With r2SCAN, we obtain for PdLi2 (#191) a formation energy relative to the convex hull of 0.0 meV atom⁻¹, a cohesive energy of 2.76 eV per atom, a total DOS at the Fermi energy of 0.23 per eV per atom, a band value of the electronic specific heat coefficient of 1.59 mJ/(mol K²) and a ρ_calc of 4.82 g/cm3. With r2SCAN, we obtain for Y6SeS5 (#12) a formation energy relative to the convex hull of 8 meV atom⁻¹, a cohesive energy of 5.72 eV per atom, a total DOS at the Fermi energy of 0.39 per eV per atom, a band value of the electronic specific heat coefficient of 11.0 mJ/(mol K²) and a ρ_calc of 4.95 g/cm3. With r²SCAN+rVV10, we obtain for SnGaSr2Se5 (#36) a formation energy relative to the convex hull of 37 meV atom⁻¹, a cohesive energy of 4.02 eV per atom, a total DOS at the Fermi energy of 0.39 per eV per atom, a band value of the electronic specific heat coefficient of 8.28 mJ/(mol K²), a ρ_calc of 5.28 g/cm3 and a formation energy with SOC of -1.363 eV per atom. Calculations on non-crystalline Co–Hf–Nb–Ta (65 at.% Co, 18 at.% Hf, 10 at.% Nb and 7 at.% Ta) with r2SCAN (remark: a learned potential made the glass) yield a vibrational contribution to the entropy at 300 K of 4.08 k_B per atom and a zero-point energy per atom of 31.0 meV atom⁻¹.